Calculated properties

[r2SCAN] Fr2TiH6 (space group P-3m1): unit-cell volume (9 atoms) = 179.3 Å³